Computed values

r2SCAN+rVV10 predicts that KTlAgCl6 [C2] has a V<sub>zz</sub> at the K nucleus of -0.55 ×10²¹ V/m², a (V<sub>xx</sub> − V<sub>yy</sub>)/V<sub>zz</sub> at the K site of 0.34, a size of the K NMR quadrupolar coupling C<sub>Q</sub> of 0.802 MHz, a highest NQR transition frequency for K of 0.408 MHz, a V<sub>zz</sub> at the Tl nucleus of 14.2 ×10²¹ V/m² and a (V<sub>xx</sub> − V<sub>yy</sub>)/V<sub>zz</sub> at the Tl site of 0.84.

PET-OMat-S (machine-learned potential) predicts that a neutral Zr-on-Fe antisite in MgCu2-type ZrFe<sub>2</sub> (Fe-rich limit, 24-atom supercell) has a formation energy E<sub>f</sub> of 2.47 eV.

DFT-r2SCAN gives Ca6P2NS [P21/c] a V<sub>zz</sub> at the S nucleus of -2.70 ×10²¹ V/m², a (V<sub>xx</sub> − V<sub>yy</sub>)/V<sub>zz</sub> at the S site of 0.93, a size of the S NMR quadrupolar coupling C<sub>Q</sub> of 4.54 MHz and a highest NQR transition frequency for S of 2.57 MHz.

r2SCAN+rVV10 with HSE06 band edges predicts that Cd-site Er in Cu<sub>2</sub>CdSnTe<sub>2</sub>S<sub>2</sub> [Fmm2, no. 42] (at the chemical potential limit most favorable to the defect) has a defect formation energy E^f for a mid-gap Fermi level of 1.39 eV.

DFT-r2SCAN gives orthorhombic Au2 Mo1 Ru2 Ta1 [Amm2, orthorhombic] a density of electronic states g(E) within roughly 0.4 eV on either side of the Fermi level of 0.615 states/eV per atom and a highest phonon frequency at q = 0 for the cell used in the calculation of 231.4 cm^-1.

DFT-PBEsol gives a thin (001)-oriented layer of CrAl<sub>12</sub> (~8 Å thick, outermost Al replaced by Si) a density of electronic states g(E) within roughly 0.2 eV on either side of the Fermi level of 0.545 states/eV per atom.

mBEEF gives a (1 0 0)-oriented TaRh<sub>2</sub>Ni surface [I4/mmm, no. 139] (7.7-Å-thick slab) (remark: doubtful: it includes the strain energy of another functional's geometry) a surface energy per unit area of 2.47 J/m^2.

DFT-r2SCAN predicts that PdInGe [F-43m, no. 216] has a second-order elastic constant C<sub>11</sub> of 126 GPa, a second-order elastic constant C<sub>12</sub> of 86.3 GPa and a second-order elastic constant C<sub>44</sub> of 23.4 GPa.

r2SCAN+U+rVV10 predicts that RbMgNiCl<sub>6</sub> [C2, no. 5] has a hole effective mass m<sub>h</sub>* at 4° from [100] of 6.8 m_e.

DFT-HSE06 gives Na3ErSc2Se6 [C2/m] (remark: 4f levels left out) a theoretical band gap E<sub>g</sub> of 2.36 eV.

r2SCAN+rVV10 gives Cu<sub>3</sub>MoCl<sub>9</sub> [Cc, no. 9] a theoretical full band gap of the gapped spin channel of 1.48 eV.

r2SCAN+rVV10 gives hexagonal Nb<sub>3</sub>S<sub>4</sub>(11-20) grown on hexagonal ScAl<sub>3</sub>C<sub>3</sub>(10-10) a shortest nearest-neighbour distance across the interface of 2.16 angstrom and an interface dipole (ID) of 1.09 eV.

DFT-r2SCAN predicts that Ca4Cr7Al51 [P-3m1] has a second-order elastic constant C<sub>11</sub> of 162 GPa, a second-order elastic constant C<sub>12</sub> of 44.1 GPa, a second-order elastic constant C<sub>13</sub> of 44.0 GPa, a second-order elastic constant C<sub>33</sub> of 143 GPa, a second-order elastic constant C<sub>44</sub> of 58.2 GPa and a second-order elastic constant C<sub>14</sub> of 2.1 GPa.

DFT-r2SCAN gives Y<sub>2</sub>ZrZn<sub>3</sub> [P-3m1, no. 164] a 4d-projected local density of states at the Fermi level per eV per yttrium atom of 0.78, a 4d-projected local density of states at the Fermi level per eV per zirconium atom of 0.74 and a 3d-projected local density of states at the Fermi level per eV per zinc atom of 0.011.

DFT-r2SCAN predicts that La<sub>3</sub>Ag<sub>2</sub>In [P-3m1, no. 164] has a magnetic moment per atom of 0.07 μB/atom.

DFT-r2SCAN predicts that AgZn [Cm, no. 8] has a 4d-projected local density of states at the Fermi level per eV per silver atom of 0.032 and a 3d-projected local density of states at the Fermi level per eV per zinc atom of 0.004.

In the lab, Xe (solid, Fm-3m) shows a refractive index of 1.49 (40 K). DFT (LDA) predicts that Xe [Im-3m, no. 229] has an E<sub>onset</sub> (α = 10 μm⁻¹) of 6.719 eV, a reflectance R at λ = 589 nm of 7.491 %, a n(589 nm) of 1.754, a k at 589 nm of 0.000, a n(193 nm) of 2.255 and a k at 193 nm of 0.115.

HSE06 + spin-orbit coupling predicts that p-type carriers in SrSnOTe [Pnma, no. 62] has a maximum S²σ/τ at 300 K of 5.1 ×10¹⁰ W/(m K² s), a maximum S²σ/τ at 600 K of 14 ×10¹⁰ W/(m K² s) and a maximum S²σ/τ at 900 K of 25 ×10¹⁰ W/(m K² s).

DFT-r2SCAN predicts that ZrCuGe2 [P4/nmm] has a resistivity ρ at 300 K of 24.0 micro-ohm cm.

MS0 predicts that MgLu<sub>2</sub>HfO<sub>6</sub> [R3, no. 146] (remark: doubtful) has a reciprocal of the direction-averaged inverse hole effective mass of 1.386 m_e.

DFT-r2SCAN gives CaMgAu<sub>6</sub> [Pmm2, no. 25] a second-order elastic constant C<sub>44</sub> of 31.8 GPa, a second-order elastic constant C<sub>55</sub> of 21.4 GPa and a second-order elastic constant C<sub>66</sub> of 23.0 GPa.

DFT-r2SCAN gives Cu<sub>2</sub>AuGe [Pnma, no. 62] a resistivity × MFP, worst axis of 18.2 ×10⁻¹⁶ Ω m².

DFT-r2SCAN gives scheelite-type HfSiO<sub>4</sub> [I4<sub>1</sub>/a, no. 88] (T = 300 K) a 100 × F<sub>cubic</sub>/F<sub>harmonic</sub> at classical thermal displacements of 11, a percentage of the inverse lifetime of heat-carrying phonons due to four-phonon collisions of 2 and a coherence contribution to lattice thermal conductivity in percent of 2.

r2SCAN with HSE06 band edges predicts that a NbGa<sub>3</sub> contact on GaN(0001) (remark: this method failed its lab check) has an n-type Schottky barrier of 1.44 eV and a p-type Schottky barrier of 1.71 eV.